Simulation summary

Calculations on CeNi₂P₂ (I4/mmm, no. 139) with DFT (r2SCAN) yield a mean energy of the filled phosphorus 3p states measured from the Fermi level of -4.78 eV.
With r2SCAN+rVV10, we obtain for Y₈SbTe₄Se₃ (R3̄m, no. 166) a mean energy of the filled tellurium 5s states measured from the Fermi level of -12.67 eV, a 5p orbital population per Te atom (occupied states) of 4.6, a mean energy of the filled tellurium 5p states measured from the Fermi level of -4.29 eV, a 4p orbital population per Se atom (occupied states) of 4.5 and a mean energy of the filled selenium 4p states measured from the Fermi level of -5.36 eV.
Calculations on SnVTe₄ (C2/m, no. 12) with r2SCAN+rVV10 yield a mean energy of the filled tellurium 5s states measured from the Fermi level of -10.86 eV, a 5p orbital population per Te atom (occupied states) of 4.3 and a mean energy of the filled tellurium 5p states measured from the Fermi level of -2.37 eV.
Calculations on ZrTeS (P6₃mc, no. 186) with r2SCAN+rVV10 yield a mean energy of the filled sulfur 3p states measured from the Fermi level of -4.08 eV.
With r2SCAN+rVV10, we obtain for NiGaTe₂ (I4̄2d, no. 122) a mean energy of the filled tellurium 5s states measured from the Fermi level of -12.07 eV, a 5p orbital population per Te atom (occupied states) of 4.3 and a mean energy of the filled tellurium 5p states measured from the Fermi level of -3.76 eV.